Computed values

Q: What does band alignment in G0W0 (on r2SCAN's bands) give for the (110) surface of Ga2GeTe (I-42d)?
A: The surface ionisation energy by G0W0 at the most stable face is 5.38 eV and the surface electron affinity by G0W0 is 4.20 eV.

Q: What does band alignment in G0W0 (on r2SCAN's bands) give for the (001) surface of magnesium aluminum oxide (Mg3Al14O24) (Cm, monoclinic)?
A: The surface ionisation energy by G0W0 at the most stable face is 8.90 eV and the surface electron affinity by G0W0 at the most stable face is 0.86 eV.

Q: What does band alignment in G0W0 (on r2SCAN's bands) give for the (10-10) surface of Al4GeC4 (P63mc, hexagonal) (remark: a learned potential puts a cut that couldn't be used 0.61 J/m² lower)?
A: The surface ionisation energy by G0W0 at the most stable face is 5.36 eV and the surface electron affinity by G0W0 is 3.57 eV.

Q: What does band alignment in G0W0 (on r2SCAN's bands) give for the (110) surface of yttrium aluminum oxide (Y3AlO6) (Cmc21, orthorhombic)?
A: The surface ionisation energy by G0W0 at the most stable face is 6.81 eV and the surface electron affinity by G0W0 is 0.04 eV.